## a-GeSe (atomic ratio Ge:Se = 44:56)
r²SCAN+rVV10 results
remark: a learned potential made the glass; this method failed its lab check; its conductivities tend to be low
AF thermal conductivity at 600 K: 0.187 W/mK

## amorphous Ge35Se38Te27
r²SCAN+rVV10 results
remark: a learned potential made the glass; this method failed its lab check; its conductivities tend to be low
AF thermal conductivity at 600 K: 0.140 W/mK

## amorphous Ti42Ta40Si11Ba7 oxide
r²SCAN+rVV10 results
remark: a learned potential made the glass; this method failed its lab check; its conductivities tend to be low
AF thermal conductivity at 600 K: 0.899 W/mK

## a-Hf18.5Sr6.8Si6.4Zr3.9O64.4
r²SCAN+rVV10 results
remark: a learned potential made the glass; this method failed its lab check; its conductivities tend to be low
AF thermal conductivity at 100 K: 0.359 W/mK
AF thermal conductivity at 150 K: 0.476 W/mK
AF thermal conductivity at 200 K: 0.561 W/mK
AF thermal conductivity at 250 K: 0.622 W/mK
AF thermal conductivity at 400 K: 0.721 W/mK
AF thermal conductivity at 500 K: 0.752 W/mK

## a-Zn17.2Zr12.3In11.5O59
r²SCAN+rVV10 results
remark: a learned potential made the glass; this method failed its lab check; its conductivities tend to be low
AF thermal conductivity at 600 K: 0.976 W/mK

## a-In17.1Zn16.7Hf7.9O58.2
r²SCAN+rVV10 results
remark: a learned potential made the glass; this method failed its lab check; its conductivities tend to be low
AF thermal conductivity at 100 K: 0.449 W/mK
AF thermal conductivity at 150 K: 0.590 W/mK
AF thermal conductivity at 200 K: 0.688 W/mK
AF thermal conductivity at 250 K: 0.754 W/mK
AF thermal conductivity at 400 K: 0.856 W/mK
AF thermal conductivity at 500 K: 0.885 W/mK

## amorphous Si56Zr24Al20 oxynitride with 50% N
r²SCAN+rVV10 results
remark: a learned potential made the glass; this method failed its lab check; its conductivities tend to be low
AF thermal conductivity at 100 K: 0.422 W/mK
AF thermal conductivity at 150 K: 0.637 W/mK
AF thermal conductivity at 200 K: 0.798 W/mK
AF thermal conductivity at 250 K: 0.919 W/mK
AF thermal conductivity at 400 K: 1.13 W/mK
AF thermal conductivity at 500 K: 1.21 W/mK

## amorphous Sb27Ge8Se57Te8
r²SCAN+rVV10 results
remark: a learned potential made the glass; this method failed its lab check; its conductivities tend to be low
AF thermal conductivity at 100 K: 0.136 W/mK
AF thermal conductivity at 150 K: 0.144 W/mK
AF thermal conductivity at 200 K: 0.147 W/mK
AF thermal conductivity at 250 K: 0.149 W/mK
AF thermal conductivity at 400 K: 0.150 W/mK
AF thermal conductivity at 500 K: 0.151 W/mK

## a-Si27.5Sr8.7O63.8
r²SCAN+rVV10 results
remark: a learned potential made the glass; this method failed its lab check; its conductivities tend to be low
AF thermal conductivity at 600 K: 0.876 W/mK

## amorphous Hf55Al45 oxide
r²SCAN+rVV10 results
remark: a learned potential made the glass; this method failed its lab check; its conductivities tend to be low
AF thermal conductivity at 100 K: 0.378 W/mK
AF thermal conductivity at 150 K: 0.559 W/mK
AF thermal conductivity at 200 K: 0.705 W/mK
AF thermal conductivity at 250 K: 0.815 W/mK
AF thermal conductivity at 400 K: 1.00 W/mK
AF thermal conductivity at 500 K: 1.06 W/mK

## a-AsTeSe (atomic ratio As:Te:Se = 8:84:8)
r²SCAN+rVV10 results
remark: a learned potential made the glass; this method failed its lab check; its conductivities tend to be low
AF thermal conductivity at 600 K: 0.146 W/mK

## a-Ta15.6Si9.9Nb4.5O70
r²SCAN+rVV10 results
remark: a learned potential made the glass; this method failed its lab check; its conductivities tend to be low
AF thermal conductivity at 100 K: 0.339 W/mK
AF thermal conductivity at 150 K: 0.449 W/mK
AF thermal conductivity at 200 K: 0.527 W/mK
AF thermal conductivity at 250 K: 0.585 W/mK
AF thermal conductivity at 400 K: 0.692 W/mK
AF thermal conductivity at 500 K: 0.731 W/mK